First-principles data

r2SCAN run on monoclinic KTlO in C2/m, monoclinic finished: K0 = 25 GPa
r2SCAN run on orthorhombic Mn4FeGe in Cmmm, orthorhombic finished: K0 = 105 GPa
PET-OMAD-S (machine-learned potential) run on In4AlGaAs4Sb2 in C2/m finished: K0 = 63 GPa
r2SCAN run on BaGa in P-1 finished: K0 = 26 GPa